At the DFT-r2SCAN level, MgIr2 (C2/m) shows a convex hull distance ΔE_hull of 96 meV atom⁻¹, a cohesive energy of the solid of 5.56 eV per atom, a DOS at E_F of 0.82 per eV per atom, a bare electronic specific heat coefficient γ of 5.82 mJ/(mol K²), a mass per unit volume of 15.25 g cm⁻³ and a formation enthalpy with spin-orbit coupling of -0.238 eV per atom.
At the DFT-r2SCAN level, monoclinic Cr2Ti4C3As3 (#15) shows a convex hull distance ΔE_hull of 92 meV atom⁻¹, a cohesive energy of the solid of 5.48 eV per atom, a DOS at E_F of 0.51 per eV per atom, a bare electronic specific heat coefficient γ of 14.4 mJ/(mol K²) and a mass per unit volume of 6.05 g cm⁻³.
According to DFT-r2SCAN, La4Ni3Ge8 (Pmm2) has a convex hull distance ΔE_hull of 17 meV atom⁻¹, a cohesive energy of the solid of 4.83 eV per atom, a DOS at E_F of 0.41 per eV per atom, a bare electronic specific heat coefficient γ of 14.5 mJ/(mol K²) and a mass per unit volume of 7.09 g cm⁻³.
According to DFT-r2SCAN, NaLi2(CO3)2 (P-1) has a convex hull distance ΔE_hull of 74 meV atom⁻¹, a cohesive energy of the solid of 5.05 eV per atom, a DOS at E_F of 0.51 per eV per atom, a bare electronic specific heat coefficient γ of 13.3 mJ/(mol K²) and a mass per unit volume of 2.15 g cm⁻³.
According to DFT-r2SCAN, orthorhombic Mn-Fe-Ga compound Mn3Fe3Ga2 (#47) has a convex hull distance ΔE_hull of 35 meV atom⁻¹, a cohesive energy of the solid of 3.78 eV per atom, a DOS at E_F of 0.40 per eV per atom, a bare electronic specific heat coefficient γ of 7.60 mJ/(mol K²) and a mass per unit volume of 7.50 g cm⁻³.
At the DFT-r2SCAN level, Ca2MgBiN (P4/mmm) shows a convex hull distance ΔE_hull of 43 meV atom⁻¹, a cohesive energy of the solid of 3.61 eV per atom, a DOS at E_F of 0.013 per eV per atom, a bare electronic specific heat coefficient γ of 0.15 mJ/(mol K²), a mass per unit volume of 5.12 g cm⁻³ and a formation enthalpy with spin-orbit coupling of -1.008 eV per atom.
At the DFT-r2SCAN level, orthorhombic palladium bismuth telluride (Pd6Bi2Te) (#71) shows a convex hull distance ΔE_hull of 103 meV atom⁻¹, a cohesive energy of the solid of 3.69 eV per atom, a DOS at E_F of 0.44 per eV per atom, a bare electronic specific heat coefficient γ of 9.27 mJ/(mol K²), a mass per unit volume of 11.14 g cm⁻³ and a formation enthalpy with spin-orbit coupling of -0.156 eV per atom.
At the DFT-r2SCAN level, orthorhombic Sc-Ni-Ir compound Sc6NiIr5 (#65) shows a convex hull distance ΔE_hull of 4 meV atom⁻¹, a cohesive energy of the solid of 6.39 eV per atom, a DOS at E_F of 0.31 per eV per atom, a bare electronic specific heat coefficient γ of 8.9 mJ/(mol K²), a mass per unit volume of 10.85 g cm⁻³ and a formation enthalpy with spin-orbit coupling of -1.003 eV per atom.
At the DFT-r2SCAN level, cubic cesium protactinium oxide (Cs3Pa4O12) (#229) shows a convex hull distance ΔE_hull of 91 meV atom⁻¹, a cohesive energy of the solid of 6.47 eV per atom, a DOS at E_F of 0.30 per eV per atom, a bare electronic specific heat coefficient γ of 13.3 mJ/(mol K²), a mass per unit volume of 7.45 g cm⁻³ and a formation enthalpy with spin-orbit coupling of -3.267 eV per atom.
According to DFT-r2SCAN, orthorhombic Zr-Rh-In compound ZrRhIn (#62) has a convex hull distance ΔE_hull of 50 meV atom⁻¹, a cohesive energy of the solid of 5.21 eV per atom, a DOS at E_F of 0.49 per eV per atom, a bare electronic specific heat coefficient γ of 3.42 mJ/(mol K²) and a mass per unit volume of 8.83 g cm⁻³.
According to r2SCAN+rVV10, trigonal lanthanum gallium iodide (LaGaI) (#164) has a convex hull distance ΔE_hull of 0.0 meV atom⁻¹, a cohesive energy of the solid of 4.21 eV per atom, a DOS at E_F of 0.14 per eV per atom, a bare electronic specific heat coefficient γ of 0.99 mJ/(mol K²), a mass per unit volume of 5.76 g cm⁻³ and a formation enthalpy with spin-orbit coupling of -1.301 eV per atom.
At the DFT-r2SCAN level, tetragonal Ta-Al compound TaAl14 (#136) shows a convex hull distance ΔE_hull of 106 meV atom⁻¹, a cohesive energy of the solid of 3.88 eV per atom, a DOS at E_F of 0.36 per eV per atom, a bare electronic specific heat coefficient γ of 12.9 mJ/(mol K²), a mass per unit volume of 3.79 g cm⁻³ and a formation enthalpy with spin-orbit coupling of 0.008 eV per atom.
At the DFT-r2SCAN level, hexagonal ytterbium (Yb) (#194) shows a convex hull distance ΔE_hull of 28 meV atom⁻¹, a cohesive energy of the solid of 2.02 eV per atom, a DOS at E_F of 1.11 per eV per atom, a bare electronic specific heat coefficient γ of 2.62 mJ/(mol K²), a mass per unit volume of 8.23 g cm⁻³ and a formation enthalpy with spin-orbit coupling of 0.000 eV per atom. Measurements on Yb (Fm-3m) find a cohesive energy of 152.1 kJ/mol, or 1.576 eV per atom, a Sommerfeld coefficient of 2.8 mJ/(mol K²) and a density of 6965 kg/m³ (293 K).
According to DFT-r2SCAN, monoclinic europium zinc arsenide (Eu2Zn2As3) (#12) has a convex hull distance ΔE_hull of 4 meV atom⁻¹, a cohesive energy of the solid of 3.25 eV per atom, a DOS at E_F of 0.15 per eV per atom, a bare electronic specific heat coefficient γ of 2.52 mJ/(mol K²) and a mass per unit volume of 6.87 g cm⁻³.
According to DFT-r2SCAN, trigonal Mg-Ir-Sn compound Mg2Ir3Sn (#164) has a convex hull distance ΔE_hull of 0.0 meV atom⁻¹, a cohesive energy of the solid of 5.10 eV per atom, a DOS at E_F of 0.19 per eV per atom, a bare electronic specific heat coefficient γ of 2.64 mJ/(mol K²), a mass per unit volume of 13.43 g cm⁻³ and a formation enthalpy with spin-orbit coupling of -0.397 eV per atom.
At the DFT-r2SCAN level, CaIrGa (Pnma) shows a convex hull distance ΔE_hull of 0.0 meV atom⁻¹, a cohesive energy of the solid of 4.69 eV per atom, a DOS at E_F of 0.43 per eV per atom, a bare electronic specific heat coefficient γ of 3.00 mJ/(mol K²), a mass per unit volume of 8.72 g cm⁻³ and a formation enthalpy with spin-orbit coupling of -0.651 eV per atom.
According to DFT-r2SCAN, Ni5Cu5Zn2 (C2/m) has a convex hull distance ΔE_hull of 55 meV atom⁻¹, a cohesive energy of the solid of 3.84 eV per atom, a DOS at E_F of 0.52 per eV per atom, a bare electronic specific heat coefficient γ of 14.8 mJ/(mol K²) and a mass per unit volume of 9.16 g cm⁻³.
According to r2SCAN+rVV10, monoclinic ReKOBr4 (#12) has a convex hull distance ΔE_hull of 18 meV atom⁻¹, a cohesive energy of the solid of 3.67 eV per atom, a DOS at E_F of 0.07 per eV per atom, a bare electronic specific heat coefficient γ of 1.12 mJ/(mol K²), a mass per unit volume of 5.18 g cm⁻³ and a formation enthalpy with spin-orbit coupling of -1.132 eV per atom.
According to DFT-r2SCAN, orthorhombic Y-Cu-Ga compound Y2Cu2Ga3 (#63) has a convex hull distance ΔE_hull of 34 meV atom⁻¹, a cohesive energy of the solid of 4.06 eV per atom, a DOS at E_F of 0.55 per eV per atom, a bare electronic specific heat coefficient γ of 9.17 mJ/(mol K²) and a mass per unit volume of 6.56 g cm⁻³.
According to DFT-r2SCAN, Ba2Sr5Mg (Pbam) has a convex hull distance ΔE_hull of 25 meV atom⁻¹, a cohesive energy of the solid of 1.85 eV per atom, a DOS at E_F of 1.00 per eV per atom, a bare electronic specific heat coefficient γ of 18.88 mJ/(mol K²) and a mass per unit volume of 2.81 g cm⁻³.
At the DFT-r2SCAN level, tetragonal Fe-Pt compound Fe3Pt2 (#139) shows a convex hull distance ΔE_hull of 26 meV atom⁻¹, a cohesive energy of the solid of 5.33 eV per atom, a DOS at E_F of 0.55 per eV per atom, a bare electronic specific heat coefficient γ of 6.45 mJ/(mol K²), a mass per unit volume of 13.58 g cm⁻³ and a formation enthalpy with spin-orbit coupling of -0.250 eV per atom.
At the DFT-r2SCAN level, monoclinic Hf-Ti-Ga compound Hf2Ti3Ga4 (#14) shows a convex hull distance ΔE_hull of 0.0 meV atom⁻¹, a cohesive energy of the solid of 4.80 eV per atom, a DOS at E_F of 0.56 per eV per atom, a bare electronic specific heat coefficient γ of 11.79 mJ/(mol K²), a mass per unit volume of 8.32 g cm⁻³ and a formation enthalpy with spin-orbit coupling of -0.562 eV per atom.
According to DFT-r2SCAN, monoclinic lanthanum protactinium uranium nitride (La3Pa2UN6) (#12) has a convex hull distance ΔE_hull of 5 meV atom⁻¹, a cohesive energy of the solid of 6.59 eV per atom, a DOS at E_F of 0.47 per eV per atom, a bare electronic specific heat coefficient γ of 13.4 mJ/(mol K²), a mass per unit volume of 10.04 g cm⁻³ and a formation enthalpy with spin-orbit coupling of -1.720 eV per atom.
According to DFT-r2SCAN, orthorhombic Nb-Fe-Pd compound NbFePd4 (#65) has a convex hull distance ΔE_hull of 68 meV atom⁻¹, a cohesive energy of the solid of 4.85 eV per atom, a DOS at E_F of 0.60 per eV per atom, a bare electronic specific heat coefficient γ of 8.46 mJ/(mol K²) and a mass per unit volume of 10.67 g cm⁻³.